Calculated properties

* tetragonal Ta₃WMo₂ (P4/mmm): PBEsol+DMFT electronic heat capacity coefficient γ 9.570 mJ/(mol K²)
* hexagonal HfTiPd₄Al₂ (P6̄m2): PBEsol+DMFT electronic heat capacity coefficient γ 18.432 mJ/(mol K²)
* orthorhombic MoSiGe (Cmmm): PBEsol+DMFT electronic heat capacity coefficient γ 0.615 mJ/(mol K²)
* tetragonal VCu₃ (I4/mmm): PBEsol+DMFT electronic heat capacity coefficient γ 10.652 mJ/(mol K²)
* SrRuO3 (Pnma): PBEsol+DMFT electronic heat capacity coefficient γ 33.720 mJ/(mol K²); vs experimental value: Sommerfeld coefficient 33 mJ/(mol K²)
* rhombohedral Zr₂Ti₂CN₃ (R3m), uniaxial [0001] strain of -1.2%: PBEsol+DMFT electronic heat capacity coefficient γ 7.360 mJ/(mol K²)
* hexagonal Ti₄GeC₂Bi (P6̄m2), (112̄0) surface, thickness t = 4.7 Å: PBEsol+DMFT electronic heat capacity coefficient γ 10.504 mJ/(mol K²)
* monoclinic Ca₂IrRhAg (Cm): PBEsol+DMFT electronic heat capacity coefficient γ 10.535 mJ/(mol K²)
* cubic Pt₇Pd (Fm3̄m), 6 GPa: PBEsol+DMFT electronic heat capacity coefficient γ 31.760 mJ/(mol K²)
* L12 TiAl₃ (Pm3̄m): PBEsol+DMFT electronic heat capacity coefficient γ 6.092 mJ/(mol K²)
* monoclinic CoSbS (P2₁/c): PBEsol+DMFT electronic heat capacity coefficient γ 0.882 mJ/(mol K²)
* TaNbN (P4/nmm): PBEsol+DMFT electronic heat capacity coefficient γ 4.065 mJ/(mol K²)
* orthorhombic V₃Fe₄Ga (Pmmm): PBEsol+DMFT electronic heat capacity coefficient γ 65.192 mJ/(mol K²)
* monoclinic Pd₈Si₂S (C2/m), (110) surface, thickness t = 7.6 Å: PBEsol+DMFT electronic heat capacity coefficient γ 10.52 mJ/(mol K²)
* tetragonal Hf₂VAu (P4/mmm): PBEsol+DMFT electronic heat capacity coefficient γ 16.232 mJ/(mol K²)
* Ti2Co3Ni2Al3 (P4mm), +4.5% uniaxial strain along [100], other dimensions held: PBEsol+DMFT electronic heat capacity coefficient γ 25.98 mJ/(mol K²)
* monoclinic CuFeP₂ (P2₁/m): PBEsol+DMFT electronic heat capacity coefficient γ 4.880 mJ/(mol K²)
* tetragonal Fe₄CoAl₅ (P4/mmm): PBEsol+DMFT electronic heat capacity coefficient γ 48.31 mJ/(mol K²)
* Pt8Ni (I4/mmm), (100) surface, 8.2 Å film: PBEsol+DMFT electronic heat capacity coefficient γ 51.399 mJ/(mol K²)
* CrCo5Al4 (P4/mmm), (110) surface, 4.0 Å film: PBEsol+DMFT electronic heat capacity coefficient γ 52.82 mJ/(mol K²)
* ZrPtNi4 (F-43m): PBEsol+DMFT electronic heat capacity coefficient γ 23.238 mJ/(mol K²)
* tetragonal Ta₅Mn₄Co (P4/mmm): PBEsol+DMFT electronic heat capacity coefficient γ 35.40 mJ/(mol K²)
* orthorhombic TiAgZnAl (Pmmm): PBEsol+DMFT electronic heat capacity coefficient γ 8.816 mJ/(mol K²)
* tetragonal ScNbCu₄Ga₂ (P4/mmm): PBEsol+DMFT electronic heat capacity coefficient γ 19.416 mJ/(mol K²)
* hexagonal HoFe₃Zn₂ (P6/mmm): PBEsol+DMFT electronic heat capacity coefficient γ 104.46 mJ/(mol K²)
* Hf5TaVC3 (P3m1), at 4.5 GPa: PBEsol+DMFT electronic heat capacity coefficient γ 31.96 mJ/(mol K²)
* rhombohedral LaPrCu₂O₆ (R32), superlattice, 1/1 stacking: PBEsol+DMFT electronic heat capacity coefficient γ 5.81 mJ/(mol K²)
* hexagonal FeZn₂Al₆ (P6̄2m): PBEsol+DMFT electronic heat capacity coefficient γ 11.808 mJ/(mol K²)
* RuFeIr4 (Pmmm), (110) surface, 6.5 Å film: PBEsol+DMFT electronic heat capacity coefficient γ 56.886 mJ/(mol K²)
* rhombohedral Hf₂ZrNbN₄ (R3̄m), (112̄0) surface, thickness t = 6.3 Å: PBEsol+DMFT electronic heat capacity coefficient γ 11.320 mJ/(mol K²)
* monoclinic CrCo₅ (Pm): PBEsol+DMFT electronic heat capacity coefficient γ 46.530 mJ/(mol K²)
* ZrRuIrAl (F-43m), (110) surface, 4.4 Å film: PBEsol+DMFT electronic heat capacity coefficient γ 4.940 mJ/(mol K²)